DFT results

Sc6In2ON [P4/mmm] by r2SCAN+rVV10 → unit cell volume 175.1 Å³, number of atoms in the cell 10
ordered ScIr2Sn0.5Ge0.5 [#129] by DFT-r2SCAN → volume of the unit cell (16 atoms) 253.2 Å³
K2SiN2 [Ibam] by DFT-r2SCAN → unit-cell volume 329.0 Å³, number of atoms in the cell 20, volume per atom 16.45 Å³
TaNbO5 [#11] by MACE-MPA-0 (machine-learned potential) → volume of the unit cell (Z = 2) 202.4 Å³